Simulation summary

- Sb4Se3S3 (#26), p-type conduction: HSE06+SOC Seebeck coefficient at 900 K and a carrier concentration of 1e+18 cm⁻³ 719 uV/K, Seebeck coefficient at 900 K and a carrier concentration of 1e+19 cm⁻³ 528 uV/K, Seebeck coefficient at 900 K and a carrier concentration of 1e+20 cm⁻³ 331 uV/K, Seebeck coefficient at 900 K and a carrier concentration of 1e+21 cm⁻³ 146 uV/K